DFT results

Crystal  Space group  System  Functional  Remark  Result
GdAgTe2  P-421m, #113  (101) slab  DFT-r2SCAN  -  E_surf 0.45 J/m²
MgZnO2  Pmmn  +1.5% biaxial strain in the (100) plane, other dimensions held  rigid-ion Morse (force field)  -  strain-induced change in total energy 5.344 meV per atom; average in-plane stress (σ_xx + σ_yy)/2 (tensile > 0) 5.915 GPa
CaB4S7  Pmn21, #31  Si incorporated on the B sublattice, site 4b at 0.12 0.67 0.37, in the growth that favours it most  r²SCAN with HSE06 band edges  -  formation energy (charge +1, Fermi level at VBM) -0.34 eV; formation energy (charge -1, Fermi level at VBM) 5.10 eV
Sc2Mg2CuAuZn2  P-4m2, #115  -  DFT-r2SCAN  -  unscreened intraband plasma energy 5.14 eV; smallest eigenvalue of the unscreened plasma frequency tensor 5.00 eV; lowest-energy plasmon 12.75 eV; plasmonic FOM (−Re ε/Im ε) at 633 nm 0.63; solar absorptivity of the opaque material 38 %; daylight transmittance of a 10 nm film 47 %
amorphous silicon zirconium aluminum oxide (Zr/(Si+Zr+Al) = 0.18, Al/(Si+Zr+Al) = 0.15)  -  -  DFT-r2SCAN  a learned potential made the glass  ε_s 5.837
Y6RuCu5  Cmmm, #65  -  DFT-r2SCAN  -  ε″ (interband, 3 eV) 7.2; ε″ (interband, 5 eV) 10
Sr2La6Cu7FeO20  Pm, #6  -  r²SCAN+U  -  single-crystal elastic constant C11 192 GPa; single-crystal elastic constant C12 102 GPa; single-crystal elastic constant C13 128 GPa; single-crystal elastic constant C22 291 GPa; single-crystal elastic constant C23 102 GPa; single-crystal elastic constant C33 193 GPa
MgHfAu2  Fm-3m, #225  -  DFT-PBEsol  without LO-TO splitting  highest phonon wavenumber at q = 0 (without LO–TO splitting) 242 cm^-1
Cu2Al6O5(BO3)4  Cm, #8  -  DFT-r2SCAN  -  root mean square displacement (RMSD) of B along the crystallographic a axis at 298 K 0.071 angstrom; root-mean-square displacement of boron atoms along b at 298 K 0.065 angstrom; u_rms of B along c at 298 K 0.071 angstrom; root mean square displacement (RMSD) of O along the crystallographic a axis at 298 K 0.080 angstrom; root-mean-square displacement of oxygen atoms along b at 298 K 0.069 angstrom; u_rms of O along c at 298 K 0.079 angstrom
LiBeP  P4/nmm  Mg on Li's site, in the growth that favours it most  r²SCAN with HSE06 band edges  -  defect formation energy at mid-gap 0.58 eV
Ag(111)/Sr-terminated SrHfO3(010) stack  -  -  r²SCAN+rVV10 with HSE06 band edges  -  Schottky barrier height for electrons 3.13 eV
double perovskite barium indium niobate  -  In-on-Ba antisite, in the growth that favours it most  r²SCAN with HSE06 band edges  -  formation energy (charge 0, Fermi level at VBM) 2.06 eV; formation energy (charge -1, Fermi level at VBM) 4.39 eV